Calculated properties

Calculations on Mn2Fe3Al4 (P-3m1) (at 12 GPa) with PBEsol+DMFT yield an electronic specific-heat coefficient γ of 131.94 mJ/(mol K²).

Calculations on La8RuGa2 (C2/m) with DFT-r2SCAN yield an energy above hull (E_hull) of 53 meV atom⁻¹, a crystal binding energy relative to isolated atoms of 4.28 eV/atom, a density of states at the Fermi level of 0.75 per eV per atom, a Sommerfeld parameter γ from the bare DOS at EF of 19.5 mJ/(mol K²) and a volumetric mass density of 6.87 g cm⁻³.